Ni7Al3 (space group C2/m)
functional: r²SCAN
energy above hull (E$_{hull}$): 21 meV atom⁻¹
cohesive energy (E$_{coh}$): 4.79 eV atom⁻¹
density of states at the Fermi level: 0.56 per eV per atom
band-structure Sommerfeld coefficient γ$_{band}$: 13.3 mJ/(mol K²)
density: 7.35 g/cc

Sr2Pd5Ga3 (space group Ibam)
functional: r²SCAN
energy above hull (E$_{hull}$): 73 meV atom⁻¹
cohesive energy (E$_{coh}$): 3.98 eV atom⁻¹
density of states at the Fermi level: 0.40 per eV per atom
band-structure Sommerfeld coefficient γ$_{band}$: 9.4 mJ/(mol K²)
density: 7.63 g/cc

Zr6AuBi2 (space group P-62m)
functional: r²SCAN
energy above hull (E$_{hull}$): 0.0 meV atom⁻¹
cohesive energy (E$_{coh}$): 5.14 eV atom⁻¹
density of states at the Fermi level: 0.63 per eV per atom
band-structure Sommerfeld coefficient γ$_{band}$: 13.23 mJ/(mol K²)
density: 9.29 g/cc
formation enthalpy with spin-orbit coupling: -0.456 eV atom⁻¹

LuPtAs (space group P63/mmc)
functional: r²SCAN
energy above hull (E$_{hull}$): 54 meV atom⁻¹
cohesive energy (E$_{coh}$): 5.56 eV atom⁻¹
density of states at the Fermi level: 0.20 per eV per atom
band-structure Sommerfeld coefficient γ$_{band}$: 1.44 mJ/(mol K²)
density: 12.78 g/cc
formation enthalpy with spin-orbit coupling: -1.244 eV atom⁻¹

Mg2VCo5B2 (space group P4/mbm)
functional: r²SCAN
energy above hull (E$_{hull}$): 107 meV atom⁻¹
cohesive energy (E$_{coh}$): 4.55 eV atom⁻¹
density of states at the Fermi level: 0.25 per eV per atom
band-structure Sommerfeld coefficient γ$_{band}$: 5.9 mJ/(mol K²)
density: 6.57 g/cc

Ti$_{2}$Nb$_{3}$Sn$_{2}$ (space group C2/m, monoclinic)
functional: r²SCAN
energy above hull (E$_{hull}$): 65 meV atom⁻¹
cohesive energy (E$_{coh}$): 5.27 eV atom⁻¹
density of states at the Fermi level: 0.77 per eV per atom
band-structure Sommerfeld coefficient γ$_{band}$: 12.67 mJ/(mol K²)
density: 7.79 g/cc
formation enthalpy with spin-orbit coupling: -0.246 eV atom⁻¹

DyNiGa2 (space group Cmcm)
functional: r²SCAN
energy above hull (E$_{hull}$): 0.0 meV atom⁻¹
density of states at the Fermi level: 0.36 per eV per atom
band-structure Sommerfeld coefficient γ$_{band}$: 3.44 mJ/(mol K²)
density: 8.83 g/cc

Hf$_{3}$NbC$_{2}$N$_{2}$ (space group R$\bar{3}$m, rhombohedral)
functional: r²SCAN
energy above hull (E$_{hull}$): 14 meV atom⁻¹
cohesive energy (E$_{coh}$): 7.71 eV atom⁻¹
density of states at the Fermi level: 0.28 per eV per atom
band-structure Sommerfeld coefficient γ$_{band}$: 5.20 mJ/(mol K²)
density: 12.02 g/cc
formation enthalpy with spin-orbit coupling: -1.411 eV atom⁻¹

ScFe$_{3}$C (space group Pm$\bar{3}$m, cubic)
functional: r²SCAN
energy above hull (E$_{hull}$): 243 meV atom⁻¹
cohesive energy (E$_{coh}$): 5.13 eV atom⁻¹
density of states at the Fermi level: 0.68 per eV per atom
band-structure Sommerfeld coefficient γ$_{band}$: 8.00 mJ/(mol K²)
density: 6.21 g/cc

Sr2Mg15In2 (space group R-3m)
functional: r²SCAN
energy above hull (E$_{hull}$): 30 meV atom⁻¹
cohesive energy (E$_{coh}$): 1.90 eV atom⁻¹
density of states at the Fermi level: 0.32 per eV per atom
band-structure Sommerfeld coefficient γ$_{band}$: 14.4 mJ/(mol K²)
density: 2.65 g/cc

Ti$_{2}$Ni$_{2}$Sn (space group P4$_{2}$/mnm, tetragonal)
functional: r²SCAN
energy above hull (E$_{hull}$): 13 meV atom⁻¹
cohesive energy (E$_{coh}$): 4.88 eV atom⁻¹
density of states at the Fermi level: 0.46 per eV per atom
band-structure Sommerfeld coefficient γ$_{band}$: 5.40 mJ/(mol K²)
density: 7.51 g/cc
formation enthalpy with spin-orbit coupling: -0.495 eV atom⁻¹

Mg4Pd2CuAg (space group R-3m)
functional: r²SCAN
energy above hull (E$_{hull}$): 24 meV atom⁻¹
cohesive energy (E$_{coh}$): 3.15 eV atom⁻¹
density of states at the Fermi level: 0.34 per eV per atom
band-structure Sommerfeld coefficient γ$_{band}$: 6.40 mJ/(mol K²)
density: 6.19 g/cc